Simulation summary

When epsilon-cadmium iodate is calculated with r2SCAN meta-GGA, the unit cell volume is 1092 Å³ and the number of formula units Z is 8.
When Sr₄In (Pbcm) is calculated with r2SCAN meta-GGA, the volume of the unit cell (Z = 4) is 962.4 Å³.
When TiPd2Sn (P4/mmm) is calculated with optB86b-vdW, the conventional cell volume is 68.01 Å³ and the number of atoms in the cell is 4.
We ran PBE+D3(BJ) on WReSe₄ (P6̄m2) and found that its volume of the unit cell is 117.9 Å³, its number of formula units Z is 1 and its volume per atom is 19.65 Å³.
When orthorhombic cesium aluminum hydride is calculated with r2SCAN meta-GGA, the cell volume V is 472.8 Å³ and the number of atoms in the cell is 24.
We ran GGA-PBEsol on InB4NP4 (R3m) and found that its unit cell volume (hexagonal axes, Z = 3) is 373.2 Å³ and its volume per atom is 12.44 Å³.
We ran GGA-PBEsol on monoclinic Ba₂BiTaO₆ and found that its cell volume is 310.4 Å³ and its number of formula units Z is 2.
When C₄F₆ (R3̄m) is calculated with r²SCAN+D3(BJ) (remark: doubtful), the cell volume V (hexagonal axes, Z = 3) is 408.7 Å³ and the volume per atom is 13.62 Å³.
We ran GGA-PBEsol on ScTaC₂ (R3̄m) and found that its cell volume V (hexagonal axes, Z = 3) is 137.6 Å³ and its volume per atom is 11.47 Å³.
When CrMoO₆ (P4/mbm) is calculated with r2SCAN meta-GGA, the unit cell volume is 194.6 Å³ and the number of atoms in the cell is 16.
We ran GGA-PBEsol on defect chalcopyrite HgGa2Te4 (I-4) and found that its cell volume V (14 atoms) is 438.6 Å³.
We ran PBE+U on CaCoV₂O₇ (P2₁) and found that its volume of the conventional unit cell is 302.9 Å³ and its number of formula units Z is 2.
We ran GGA-PBEsol on CaLiGa₃ (I4̄m2) and found that its volume of the unit cell is 190.0 Å³ and its number of formula units Z is 2.
When CdMg₄S₄Se (I4̄m2) is calculated with SevenNet-0 (machine-learned potential), the unit cell volume is 489.4 Å³ and the number of formula units Z is 2.
We ran rev-vdW-DF2 on SnMgO₂ (P4mm) and found that its unit cell volume (Z = 1) is 71.82 Å³.
When MnBe₃ (P6₃/mmc) is calculated with r2SCAN meta-GGA, the cell volume V (8 atoms) is 71.92 Å³.